First-principles data

Task: estimate the DFT (r2SCAN) result for ZrRu2Zn in P4/mmm.
Answer: Ru quadrupolar coupling constant CQ (absolute value) 78.8 MHz, frequency of the uppermost Ru NQR line 23.2 MHz, Vzz at the Zn nucleus 0.47 ×10²¹ V/m², Zn quadrupolar asymmetry parameter ηQ 0.00, Zn quadrupolar coupling constant CQ (absolute value) 1.39 MHz and frequency of the uppermost Zn NQR line 0.416 MHz

Task: estimate the DFT (r2SCAN) result for Sc3Ru2RhSn3 in P-62m.
Answer: Ru quadrupolar coupling constant CQ (absolute value) 109 MHz, frequency of the uppermost Ru NQR line 32.6 MHz, Vzz at the Rh nucleus 10.5 ×10²¹ V/m², Rh quadrupolar asymmetry parameter ηQ 0.00, Vzz at the Sn nucleus 14.3 ×10²¹ V/m² and Sn quadrupolar asymmetry parameter ηQ 0.18

Q: What does r²SCAN+rVV10 give for NaLaSeS in R3m?
A: The La quadrupolar coupling constant CQ (absolute value) is 21.6 MHz, the frequency of the uppermost La NQR line is 4.63 MHz, the Vzz at the Se nucleus is 0.58 ×10²¹ V/m², the Se quadrupolar asymmetry parameter ηQ is 0.00, the Vzz at the S nucleus is -0.22 ×10²¹ V/m² and the S quadrupolar asymmetry parameter ηQ is 0.00.

Q: What does r²SCAN+rVV10 give for Ba2InZrS5 in Cmc21?
A: The Zr quadrupolar coupling constant CQ (absolute value) is 22.4 MHz and the frequency of the uppermost Zr NQR line is 6.62 MHz.

Q: What does DFT (r2SCAN) give for PdAu14Ga in Amm2?
A: The Ga quadrupolar coupling constant CQ (absolute value) is 8.72 MHz and the frequency of the uppermost Ga NQR line is 4.73 MHz.

Task: estimate the r²SCAN+U result for TlCdPuBr6 in P-31c.
Answer: Br quadrupolar coupling constant CQ (absolute value) 102 MHz and frequency of the uppermost Br NQR line 53.1 MHz

Q: What does DFT (r2SCAN) give for ScZr6Zn in Amm2?
A: The Zn quadrupolar coupling constant CQ (absolute value) is 7.21 MHz and the frequency of the uppermost Zn NQR line is 2.11 MHz.

Task: estimate the r²SCAN+rVV10 result for RbBePaSe4 in P21/m.
Answer: Be quadrupolar coupling constant CQ (absolute value) 0.130 MHz and frequency of the uppermost Be NQR line 0.072 MHz

Task: estimate the r²SCAN+rVV10 result for KZnAuTe2 in Cmme.
Answer: Zn quadrupolar coupling constant CQ (absolute value) 3.09 MHz, frequency of the uppermost Zn NQR line 0.918 MHz, Vzz at the Te nucleus 17.4 ×10²¹ V/m² and Te quadrupolar asymmetry parameter ηQ 0.72

Task: estimate the DFT (r2SCAN) result for ZnInGa6 in P4/mmm.
Answer: In quadrupolar coupling constant CQ (absolute value) 30.6 MHz and frequency of the uppermost In NQR line 5.09 MHz

Task: estimate the DFT (r2SCAN) result for Au3InSb in Cmcm.
Answer: Sb quadrupolar coupling constant CQ (absolute value) 165 MHz and frequency of the uppermost Sb NQR line 44.9 MHz

Task: estimate the DFT (r2SCAN) result for Y3In2Ga3O12 garnet.
Answer: O quadrupolar coupling constant CQ (absolute value) 3.47 MHz and frequency of the uppermost O NQR line 0.990 MHz